Computed values

We ran r2SCAN meta-GGA on CoTaSb (No. 216) and found that its mass per unit volume is 11.54 g cm⁻³, its formation energy with respect to competing phases is 214 meV per atom, its cohesive energy per atom is 5.16 eV/atom and its DOS(EF) is 0.95 per eV per atom.
We ran r2SCAN meta-GGA on amorphous Ta-Ni-Ti (18 at.% Ni and 11 at.% Ti, balance Ta) (remark: a learned potential made the glass) and found that its mass density ρm is 14.153 g cm⁻³, its mean coordination number is 12.54, its average bond length is 2.900 Å and its E_form is 0.043 eV/atom.
We ran r2SCAN meta-GGA on OsCrO4 (No. 30) and found that its mass per unit volume is 8.30 g cm⁻³ and its cohesive energy per atom is 5.49 eV/atom.
When Rh2TaSr (No. 123) is calculated with r2SCAN meta-GGA, the mass per unit volume is 10.10 g cm⁻³, the formation energy with respect to competing phases is 97 meV per atom, the cohesive energy per atom is 5.54 eV/atom and the DOS(EF) is 0.82 per eV per atom.
When Zn2Ni9Y (No. 127) is calculated with r2SCAN meta-GGA, the mass per unit volume is 8.33 g cm⁻³, the formation energy with respect to competing phases is 19 meV per atom, the cohesive energy per atom is 4.29 eV/atom and the DOS(EF) is 0.85 per eV per atom.
When AlNi2Si3 (No. 115) is calculated with r2SCAN meta-GGA, the mass per unit volume is 4.78 g cm⁻³, the formation energy with respect to competing phases is -20 meV per atom, the cohesive energy per atom is 4.96 eV/atom and the DOS(EF) is 0.17 per eV per atom.
When RuNiSb6 (No. 201) is calculated with r2SCAN meta-GGA, the mass per unit volume is 7.53 g cm⁻³, the formation energy with respect to competing phases is -36 meV per atom, the cohesive energy per atom is 3.49 eV/atom and the DOS(EF) is 0.02 per eV per atom.
When CuNb3 (No. 223) is calculated with r2SCAN meta-GGA, the mass per unit volume is 8.559 g cm⁻³, the mean nearest-neighbour (NN) spacing is 2.626 Å, the lattice constant a is 5.102 Å and the average Cu-site bond length (12 nearest neighbors) is 2.852 Å.
When Pt2ScSi (No. 63) is calculated with optB86b-vdW, the mass per unit volume is 12.10 g cm⁻³, the formation energy with respect to competing phases is -12 meV per atom and the DOS(EF) is 0.29 per eV per atom.
We ran r²SCAN+rVV10 on PtSe2 (No. 14) and found that its mass per unit volume is 8.690 g cm⁻³, its mean nearest-neighbour (NN) spacing is 2.427 Å, its lattice constant a is 4.199 Å, its b is 5.678 Å, its c lattice constant is 5.861 Å and its angle between the a and c axes of the conventional cell is 105.1 deg. In experiments on PtSe2 (P-3m1), the density is 9.53 g/cm³.
When half-Heusler TiCoSb (F-43m) is calculated with r2SCAN meta-GGA, the mass per unit volume is 7.57 g cm⁻³, the formation energy with respect to competing phases is -280 meV per atom and the cohesive energy per atom is 4.64 eV/atom.
We ran r²SCAN+rVV10 on amorphous hafnium tantalum yttrium oxide (Ta/(Hf+Ta+Y) = 0.26, Y/(Hf+Ta+Y) = 0.07) (remark: a learned potential made the glass) and found that its mass density ρm is 8.692 g cm⁻³, its elastic modulus (E) is 131.419 GPa, its average cation coordination number is 6.342, its average bond length is 2.095 Å and its E_form is -3.540 eV/atom.
When amorphous Se-In-Ge (18 at.% In and 10 at.% Ge, balance Se) is calculated with r²SCAN+rVV10 (remark: a learned potential made the glass), the mass density ρm is 4.830 g cm⁻³, the elastic modulus (E) is 21.193 GPa, the mean coordination number is 2.907, the average bond length is 2.544 Å and the E_form is -0.288 eV/atom.
When ScS (No. 194) is calculated with r2SCAN meta-GGA, the mass per unit volume is 3.60 g cm⁻³, the formation energy with respect to competing phases is -54 meV per atom, the cohesive energy per atom is 5.61 eV/atom and the DOS(EF) is 0.39 per eV per atom. Measurements on ScS (Fm-3m) find a density of 3.59 g/cm³ (pycnometry).
When Co3U2Ge (No. 194) is calculated with r2SCAN meta-GGA, the mass per unit volume is 13.8 g cm⁻³.
When amorphous As3S7 is calculated with r²SCAN+rVV10 (remark: a learned potential made the glass), the mass density ρm is 2.779 g cm⁻³, the elastic modulus (E) is 12.072 GPa, the mean coordination number is 2.290, the average bond length is 2.232 Å and the E_form is -0.024 eV/atom.
When amorphous Te-In-As (20 at.% In and 9 at.% As, balance Te) is calculated with r²SCAN+rVV10 (remark: a learned potential made the glass), the mass density ρm is 5.683 g cm⁻³, the elastic modulus (E) is 22.255 GPa, the mean coordination number is 2.920, the average bond length is 2.835 Å and the E_form is -0.103 eV/atom.
We ran r2SCAN meta-GGA on TaTi5C3 (No. 12) and found that its mass per unit volume is 6.34 g cm⁻³, its formation energy with respect to competing phases is 28 meV per atom, its cohesive energy per atom is 6.75 eV/atom and its DOS(EF) is 0.53 per eV per atom.
We ran r2SCAN meta-GGA on Pd6Te (No. 166) and found that its mass per unit volume is 11.43 g cm⁻³, its formation energy with respect to competing phases is 43 meV per atom, its cohesive energy per atom is 3.97 eV/atom and its DOS(EF) is 0.67 per eV per atom.
When WVO5 (No. 2) is calculated with r²SCAN+U, the mass per unit volume is 5.80 g cm⁻³.
We ran r2SCAN meta-GGA on Hf5Ge2Sb2 (Cmce) and found that its mass per unit volume is 11.46 g cm⁻³, its formation energy with respect to competing phases is 11 meV per atom, its cohesive energy per atom is 5.65 eV/atom and its DOS(EF) is 0.37 per eV per atom.
We ran r²SCAN+D3(BJ) on RuLi2Cl6 (No. 148) and found that its mass per unit volume is 2.930 g cm⁻³, its mean nearest-neighbour (NN) spacing is 2.375 Å, its lattice constant a is 6.145 Å, its c lattice constant is 17.04 Å and its average Ru-site bond length (6 nearest neighbors) is 2.337 Å.
We ran r²SCAN+rVV10 on Sc2HfC2Bi2 (No. 166) and found that its mass per unit volume is 8.59 g cm⁻³, its formation energy with respect to competing phases is 74 meV per atom, its cohesive energy per atom is 5.83 eV/atom and its DOS(EF) is 0.22 per eV per atom.
We ran r2SCAN meta-GGA on FeCa4N4 (No. 73) and found that its mass per unit volume is 3.43 g cm⁻³.
When ZnFe2V (No. 123) is calculated with r2SCAN meta-GGA, the mass per unit volume is 7.59 g cm⁻³.
We ran r2SCAN meta-GGA on amorphous Co-B-Mo (24 at.% B and 5 at.% Mo, balance Co) (remark: a learned potential made the glass) and found that its mass density ρm is 8.382 g cm⁻³, its mean coordination number is 12.12, its average bond length is 2.396 Å and its E_form is 0.025 eV/atom.
When 1T-SiTe2 (P-3m1) is calculated with optB86b-vdW, the mass per unit volume is 5.68 g cm⁻³, the formation energy with respect to competing phases is 73 meV per atom and the DOS(EF) is 0.56 per eV per atom. Experimentally, SiTe2 (phase not stated) has a density of 4.39 g/cm³.
We ran r2SCAN meta-GGA on Cd2SeS (C2/m) and found that its mass per unit volume is 6.442 g cm⁻³, its mean nearest-neighbour (NN) spacing is 2.727 Å, its lattice constant a is 13.06 Å, its b is 3.940 Å, its c lattice constant is 6.834 Å and its angle between the a and c axes of the conventional cell is 100.1 deg.
We ran HSE06 hybrid DFT on ZnNaP (No. 194) and found that its mass per unit volume is 3.255 g cm⁻³, its mean nearest-neighbour (NN) spacing is 2.612 Å, its lattice constant a is 4.037 Å, its c lattice constant is 8.630 Å and its average Na-site bond length (12 nearest neighbors) is 3.176 Å.
When Hf4ScSr23O32 (No. 65) is calculated with r²SCAN0, the mass per unit volume is 5.39 g cm⁻³.
When amorphous lutetium hafnium titanium oxide (Hf/(Lu+Hf+Ti) = 0.34, Ti/(Lu+Hf+Ti) = 0.29) is calculated with r²SCAN+rVV10 (remark: a learned potential made the glass), the dens. is 7.73 g cm⁻³.
When PtAuNiGa (P4/nmm) (1 + 1 superlattice) is calculated with DFT (PBEsol), the mass per unit volume is 15.34 g cm⁻³, the mean nearest-neighbour (NN) spacing is 2.646 Å, the lattice constant a is 3.933 Å, the c lattice constant is 7.284 Å, the average nearest-neighbor distance around Pt (CN = 12) is 2.679 Å and the average nearest-neighbor distance around Au (CN = 12) is 2.749 Å.